Computed values

InGa4N4Sb (Cm, #8)
functional: PBEsol
electronic density of states near the Fermi level (within about 0.4 eV): 0.150 states/eV per atom

TaRuNi4 (F-43m, #216)
functional: PBEsol
electronic density of states near the Fermi level (within about 0.4 eV): 1.258 states/eV per atom
spin polarisation near the Fermi level: -10.01 %
largest local magnetic moment (spin contribution): 0.293 μ_B

Y2Rh3Au (R-3m, #166), Pd dopant on an Au site (PdAu), 1 of 4 replaced
functional: r²SCAN+SOC
electronic density of states near the Fermi level (within about 0.4 eV): 0.727 states/eV per atom

Pd3PtSn4 (Pm, #6)
functional: revTPSS
electronic density of states near the Fermi level (within about 0.4 eV): 0.276 states/eV per atom

gamma2-Mn5Al8, Pd dopant on a Mn site (PdMn) (next to 6 Al and 6 Mn), 1 of 10 replaced
functional: HSE12s
electronic density of states near the Fermi level (within about 0.4 eV): 0.356 states/eV per atom
spin polarisation near the Fermi level: -9.25 %
total spin magnetic moment of the cell: 36.33 μ_B
largest local magnetic moment (spin contribution): 4.361 μ_B

CaPtSi (P4/nmm, #129)
functional: LAK
electronic density of states near the Fermi level (within about 0.4 eV): 0.528 states/eV per atom

YRh6Ge4 (P-6m2, #187)
functional: rMS-RPBEl
electronic density of states near the Fermi level (within about 0.4 eV): 0.419 states/eV per atom

RuRh2 (P-3m1)
functional: PBEsol
electronic density of states near the Fermi level (within about 0.4 eV): 1.105 states/eV per atom

La2MnPt3As4 (P-4m2, #115)
functional: r²SCAN+rVV10
remark: not the ground state
electronic density of states near the Fermi level (within about 0.4 eV): 0.340 states/eV per atom
spin polarisation near the Fermi level: -11.85 %
largest local magnetic moment (spin contribution): 4.054 μ_B

Nb5Ir (P2/m, #10)
functional: PBEsol
electronic density of states near the Fermi level (within about 0.4 eV): 0.766 states/eV per atom

Ni5Si (Pmmn, #59), FM state
functional: AM05
electronic density of states near the Fermi level (within about 0.4 eV): 1.259 states/eV per atom
largest local magnetic moment (spin contribution): 0.000 μ_B

RuCu11 (C2/m, #12)
functional: HSE06
electronic density of states near the Fermi level (within about 0.4 eV): 0.292 states/eV per atom

Mg6NiPtPd4 (I4/mmm)
functional: HSE06
electronic density of states near the Fermi level (within about 0.4 eV): 0.241 states/eV per atom

Ba2CaCu2ZnO6 (P4/mmm, #123)
functional: HSE12s
electronic density of states near the Fermi level (within about 0.4 eV): 0.098 states/eV per atom

SrMg4Zn (Pmma, #51)
functional: PBEsol
electronic density of states near the Fermi level (within about 0.4 eV): 0.483 states/eV per atom

Co2PdPt (P4/mmm, #123)
functional: LDA (VWN)
electronic density of states near the Fermi level (within about 0.4 eV): 1.300 states/eV per atom
spin polarisation near the Fermi level: -64.12 %
largest local magnetic moment (spin contribution): 1.886 μ_B

NbMo3SSe7 (P3m1, #156), +1.6% isotropic strain within the (0001) plane
functional: r2SCAN
electronic density of states near the Fermi level (within about 0.4 eV): 0.218 states/eV per atom

MoVPt2S8 (P2, #3)
functional: rev-vdW-DF2
electronic density of states near the Fermi level (within about 0.4 eV): 0.381 states/eV per atom
spin polarisation near the Fermi level: -11.96 %
largest local magnetic moment (spin contribution): 0.495 μ_B

Hf4VC5 (R-3m, #166), neutral missing Hf atom (Va_Hf) (site 1 of 2), calculated in a cell of 30 atoms
functional: r2SCAN
electronic density of states near the Fermi level (within about 0.4 eV): 0.393 states/eV per atom

CoCu2Al4 (C2/m), Ag substituting for Cu, 1 in 10
functional: HSE06
electronic density of states near the Fermi level (within about 0.4 eV): 0.314 states/eV per atom

La2Cu3GaGe4 (P-4m2)
functional: r2SCAN
electronic density of states near the Fermi level (within about 0.4 eV): 0.255 states/eV per atom

Ti2Al2Hf2C5 (R-3m)
functional: r²SCAN+SOC
remark: doubtful: the average over energy may be far from the value at the Fermi level itself, and can even change the other way
electronic density of states near the Fermi level (within about 0.4 eV): 0.254 states/eV per atom

Sr3Au2 (R-3, #148)
functional: HSE06
electronic density of states near the Fermi level (within about 0.4 eV): 0.564 states/eV per atom

YSc3Al4Pb4 (Cm, #8), at the lattice parameters of YSc3Al4Ge4
functional: PBEsol
electronic density of states near the Fermi level (within about 0.4 eV): 0.351 states/eV per atom

Ga4BiSb3 (P-43m, #215)
functional: mBEEF
electronic density of states near the Fermi level (within about 0.4 eV): 0.046 states/eV per atom
ΔH_mix relative to GaSb (F-43m) and GaBi (F-43m): -4.408 meV atom⁻¹

güggenite (MgCu2O3), +0.5% uniaxial deformation along [100]
functional: r2SCAN
remark: doubtful: the average over energy may be far from the value at the Fermi level itself, and can even change the other way
electronic density of states near the Fermi level (within about 0.4 eV): 0.351 states/eV per atom

Fe2As2O7 (C2/m, #12), at the lattice parameters of Fe2P2O7
functional: WC
electronic density of states near the Fermi level (within about 0.4 eV): 0.520 states/eV per atom
spin polarisation near the Fermi level: -97.91 %
largest local magnetic moment (spin contribution): 3.490 μ_B

CoNi7 (P-6m2), neutral B interstitial, 24-atom cell
functional: r2SCAN
electronic density of states near the Fermi level (within about 0.4 eV): 1.230 states/eV per atom
spin polarisation near the Fermi level: -75.09 %
total spin magnetic moment of the cell: 18.66 μ_B
largest local magnetic moment (spin contribution): 2.050 μ_B

Ce2PdPt5Al4 (Cmmm, #65), at the lattice parameters of Ca2PdPt5Al4
functional: HSE06
remark: doubtful
electronic density of states near the Fermi level (within about 0.4 eV): 0.365 states/eV per atom

CrAg3Se4 (P-43m), Cd substituting for Ag, 16.7% Cd
functional: PBEsol
electronic density of states near the Fermi level (within about 0.4 eV): 0.318 states/eV per atom
spin polarisation near the Fermi level: 70.14 %
total spin magnetic moment of the cell: 3.022 μ_B
largest local magnetic moment (spin contribution): 1.785 μ_B

WVS2Te2 (P-6m2, #187)
functional: PBEsol
electronic density of states near the Fermi level (within about 0.4 eV): 0.591 states/eV per atom
spin polarisation near the Fermi level: -18.02 %
largest local magnetic moment (spin contribution): 0.686 μ_B

Sc3C2 (P-3m1, #164), neutral missing C atom (VC), calculated in a cell of 35 atoms
functional: r2SCAN
electronic density of states near the Fermi level (within about 0.4 eV): 0.411 states/eV per atom